Electrons in BaSi2P2 in P42mc was studied in r2SCAN + spin-orbit coupling (remark: The undoped crystal's own electrons and holes change the coefficient by 10 μV/K or more up to 10¹⁸ per cm³ at 900 K, and the second set's often at heavier doping and lower temperature too. Those values hang on the gap, and on giving electrons and holes the same relaxation time. r2SCAN usually makes a gap too narrow. HSE06 gives these bands a gap of 1.33 eV), where its maximum power factor per unit relaxation time (PF/τ) at 300 K equals 18 ×10¹⁰ W/(m K² s), its maximum power factor per unit relaxation time (PF/τ) at 600 K equals 41 ×10¹⁰ W/(m K² s) and its maximum power factor per unit relaxation time (PF/τ) at 900 K equals 57 ×10¹⁰ W/(m K² s).

SrAlP in Pnma was studied in r²SCAN, where its shear modulus G equals 38.9 GPa, its Young modulus equals 94.6 GPa, its Poisson coefficient equals 0.22, its density equals 3.27 g/cm3, its K equals 55.6 GPa and its elastic anisotropy index Aᵁ equals 0.07.

MgZrIrMn in F-43m was studied in HISS (remark: without LO-TO splitting), where its highest optical phonon frequency at Γ equals 297 cm-1.

Within r²SCAN, Li<sub>2</sub>TiOsO<sub>6</sub> in R3 is found to have a plasma energy ħω_p of 1.69 eV, a root mean square (RMS) electron velocity on the Fermi surface of 1.94 ×10⁵ m/s, a ρλ of 35.0 ×10⁻¹⁶ Ω m², a lowest plasma frequency ω<sub>p</sub> of 1.35 eV, a Drude plasma energy (maximum over directions) of 2.23 eV and a product of resistivity and electron mean free path along the most favourable axis of 21.0 ×10⁻¹⁶ Ω m².

Within isotropic Eliashberg theory in r2SCAN, InZr<sub>4</sub>N<sub>3</sub> in P6<sub>3</sub>/mmc is found to have a superconducting critical temperature T<sub>c</sub> (isotropic Migdal–Eliashberg, r2SCAN) of 0.2 K.

AuGe in P6<sub>3</sub>/mmc was studied in HSE, where its density of states N(E) averaged over approximately E<sub>F</sub> ± 0.2 eV equals 0.297 states/eV per atom and its avg. Fermi velocity v<sub>F</sub> equals 12.26 10⁵ m/s.

YScTeS in R3m was studied in r²SCAN, where its mean energy of the filled tellurium 5p states measured from the Fermi level equals -4.06 eV, its S 3p electron count per atom (filled states) equals 4.6 and its mean energy of the filled sulfur 3p states measured from the Fermi level equals -5.79 eV.

The point defect Fe<sub>Te</sub> in Bi<sub>6</sub>TeO<sub>12</sub> in R-3 was studied in r2SCAN+rVV10 with HSE06 band edges (remark: further charges may be stable), where its PL FWHM (300 K, electron capture, initial charge -2) equals 0.61 eV.